compound	symmetry	system	method	result	observed
monoclinic ordered Sb2Se1.5Te1.5	Pm, no. 6	2D sheet, 3L	MACE-MPA-0+D3(BJ) (machine-learned potential)	cleavage energy E_cl 0.47 J/m^2	-
tetragonal TaMoN	P4/nmm, no. 129	-	LDA	DOS within ~0.2 eV of E_F 0.249 states/eV per atom	-
tetragonal Li2BiSb	P4/mmm, no. 123	-	r2SCAN	formation energy from the elements -0.43 eV per atom	-
zinc-blende InP	F-43m	at 8 GPa	PBEsol on HSE06 bands with spin–orbit coupling	electron mobility averaged over all directions at 300 K 2687 cm²/(V s); μ_h (300 K, directional average) 217.5 cm²/(V s)	InP (cubic, -43m, F-43m): electron mobility 4600 cm²/(V s) (300 K, undoped); InP (cubic, F-43m) at ambient pressure: hole mobility 150 cm²/(V s) (300 K)